First-principles data

We ran GGA-PBEsol on Cs2KOBr [P4/mmm, No. 123] and found that its wavenumber of the lowest-lying optical phonon at the Brillouin zone centre (negative if imaginary) is -25.16 cm-1.